Calculated properties

Sc<sub>4</sub>Mg (C2/m, No. 12)
functional: r2SCAN+rVV10
cell volume: 485.8 Å³
number of atoms in the cell: 20

Ti4IrZn3 (P4/mmm)
functional: PET-OMat-S (machine-learned potential)
cell volume (Z = 1): 123.2 Å³
volume per atom: 15.40 Å³

LuCo5Pd4 (I4/mmm)
functional: r²SCAN
cell volume (40 atoms): 546.8 Å³

Pb<sub>5</sub>GeSe<sub>6</sub> (P-62m, No. 189)
functional: GGA-PBEsol
cell volume (12 atoms): 327.8 Å³